Computed values

HSE run on CoNi4Cu3 (space group P2/m) (remark: another spin order may be lower) finished: net magnetic moment = 5.58 μB/formula unit
r²SCAN run on Ti8Al (space group I4/mmm) (remark: the magnetic order is undecided) finished: net magnetic moment = 0.00 μB/formula unit
r²SCAN run on LiGaTe2 (space group Pna21) finished: net magnetic moment = 0.00 μB/formula unit
r²SCAN+U run on FeSO3 (space group Pnma) finished: net magnetic moment = 0.00 μB/formula unit
HSE run on BNO4 (space group P3121) finished: net magnetic moment = 0.00 μB/formula unit
LDA run on Fe2VCSn (space group P4/mmm) (remark: not the ground state) finished: net magnetic moment = 3.91 μB/formula unit
HSE run on MnPSiO (space group Pmc21) (remark: other calculations of this phase find no net moment) finished: net magnetic moment = 4.16 μB/formula unit
HISS run on CaRuO4F (space group C2/m) (remark: other calculations of this phase find no net moment) finished: net magnetic moment = 1.00 μB/formula unit